1. C₁₃H₁₇NO (P2₁): r2SCAN+rVV10 field gradient Vzz (O) -14.5 ×10²¹ V/m², field gradient's asymmetry (O) 0.40, quadrupole coupling size (O) 8.99 MHz, highest NQR line (O) 2.62 MHz, field gradient Vzz (N) -7.08 ×10²¹ V/m², field gradient's asymmetry (N) 0.23
2. Ni₂MgO₄ (I4₁/a): r2SCAN+U Curie temperature 45 K, mean field temperature 53 K, Curie Weiss temperature 53 K, magnon bandwidth 42 meV, spin wave stiffness 98 meV Å², exchange stiffness 1.1 pJ/m
3. HfSc (Pmma), spin-orbit: if heavy: the Boltzmann equation for a metal (on r2SCAN's electron-phonon coupling, with PBEsol's spin-orbit correction) phonon-limited resistivity at 300 K in r2SCAN, with any correction for spin-orbit coupling 81.14 μΩ cm, phonon-limited resistivity at 300 K along the best direction in r2SCAN, with any correction for spin-orbit coupling 76.72 μΩ cm, ratio of the highest to the lowest resistivity by direction in r2SCAN, with any correction for spin-orbit coupling 1.17, mean free path of electrons at 300 K in r2SCAN, with any correction for spin-orbit coupling 2.4 nm, Drude lifetime of the electrons at 300 K in r2SCAN, with any correction for spin-orbit coupling 7.7 fs, resistivity at 300 K of a square wire 8 nm wide in r2SCAN, with any correction for spin-orbit coupling 93.8 μΩ cm
4. SiO₂(112̄) (C2/c), terminated by O over O: r2SCAN outer atoms move out from slab middle (O) -0.63 Å